DFT results

ordered Rb0.5K1.5SO4 [P-3m1, no. 164] / r2SCAN / minimum S–O interatomic distance: 1.47 Å / minimum K–O interatomic distance: 2.52 Å / minimum Rb–O interatomic distance: 2.77 Å
Y4PdIn3 [P4/mmm, no. 123] / r2SCAN / minimum Y–Pd interatomic distance: 3.03 Å / minimum Y–In interatomic distance: 3.27 Å
Rb3K4AgF8 [C2/m] / r2SCAN / minimum Ag–F interatomic distance: 2.55 Å / minimum K–F interatomic distance: 2.63 Å / minimum Rb–F interatomic distance: 2.74 Å
ZrRh2Si2 [I4/mmm, no. 139] / r2SCAN / dNN(Si–Si): 2.32 Å / minimum Rh–Si interatomic distance: 2.36 Å / minimum Zr–Si interatomic distance: 3.00 Å
Pr3WO6(BO3) [P6_3, no. 173] / r2SCAN / minimum B–O interatomic distance: 1.37 Å / minimum W–O interatomic distance: 1.88 Å / minimum Pr–O interatomic distance: 2.38 Å
Li11Nb12O36 [P1] / r2SCAN / minimum Nb–O interatomic distance: 1.81 Å / minimum Li–O interatomic distance: 1.94 Å
LiAgNpBr6 [P-31c, no. 163] / r²SCAN+rVV10 / minimum Li–Br interatomic distance: 2.72 Å / minimum Np–Br interatomic distance: 2.77 Å / minimum Ag–Br interatomic distance: 2.85 Å
K2U2PuTe6 [C2/m] / r²SCAN+rVV10 / minimum U–Te interatomic distance: 3.10 Å / minimum Pu–Te interatomic distance: 3.14 Å / minimum K–Te interatomic distance: 3.49 Å
ScPdZnGa [F-43m] / r2SCAN / minimum Pd–Ga interatomic distance: 2.74 Å / minimum Sc–Pd interatomic distance: 2.74 Å / minimum Sc–Zn interatomic distance: 2.74 Å
La3TiIn12 [P4/mmm, no. 123] / r2SCAN / dNN(In–In): 3.10 Å / minimum Ti–In interatomic distance: 3.10 Å / minimum La–In interatomic distance: 3.32 Å
PuO(CO3) [P6_3/mmc, no. 194] / r²SCAN+U / minimum C–O interatomic distance: 1.28 Å / minimum Pu–O interatomic distance: 2.07 Å
BPN3H9 [P2_1/c, no. 14] / r²SCAN+rVV10 / minimum N–H interatomic distance: 1.01 Å / minimum B–H interatomic distance: 1.21 Å / minimum P–N interatomic distance: 1.66 Å
SmPu2O6 [P-3m1, no. 164] / r2SCAN / minimum Pu–O interatomic distance: 2.15 Å / minimum Sm–O interatomic distance: 2.40 Å
NaPrCr2O8 [I-4m2, no. 119] / r2SCAN / minimum Cr–O interatomic distance: 1.64 Å / minimum Pr–O interatomic distance: 2.43 Å / minimum Na–O interatomic distance: 2.45 Å
DyNi12B6 [R-3m, no. 166] / r2SCAN / minimum Ni–B interatomic distance: 2.02 Å / minimum Dy–Ni interatomic distance: 3.03 Å
Co2Ni6Cu3 [R-3m, no. 166] / r2SCAN / minimum Co–Ni interatomic distance: 2.46 Å / dNN(Cu–Cu): 2.47 Å / dNN(Ni–Ni): 2.47 Å
Sr3MgAu3 [C2/m] / r2SCAN / minimum Mg–Au interatomic distance: 2.72 Å / dNN(Au–Au): 2.93 Å / minimum Sr–Au interatomic distance: 3.22 Å
ReFeP [Pnma, no. 62] / r2SCAN / minimum Fe–P interatomic distance: 2.15 Å / minimum Re–P interatomic distance: 2.29 Å
Co3AuSi6 [R-3m, no. 166] / r2SCAN / minimum Co–Si interatomic distance: 2.28 Å / minimum Co–Au interatomic distance: 2.55 Å
Fe2Pt8In [C2/m] / r2SCAN / minimum Fe–Pt interatomic distance: 2.65 Å / minimum Pt–In interatomic distance: 2.75 Å
Ti2Cu3 [P4/nmm, no. 129] / r2SCAN / dNN(Cu–Cu): 2.53 Å / minimum Ti–Cu interatomic distance: 2.60 Å
BaSrAuGe2Si [Fmmm, no. 69] / r2SCAN / minimum Au–Si interatomic distance: 2.40 Å / minimum Ge–Si interatomic distance: 2.43 Å / minimum Sr–Au interatomic distance: 3.43 Å / minimum Ba–Si interatomic distance: 3.45 Å
KAcSnO4 [I4mm, no. 107] / r2SCAN / minimum Sn–O interatomic distance: 2.01 Å / minimum Ac–O interatomic distance: 2.41 Å / minimum K–O interatomic distance: 2.57 Å
CsNaThBr6 [P-31c, no. 163] / r²SCAN+rVV10 / minimum Th–Br interatomic distance: 2.85 Å / minimum Na–Br interatomic distance: 2.94 Å / minimum Cs–Br interatomic distance: 3.55 Å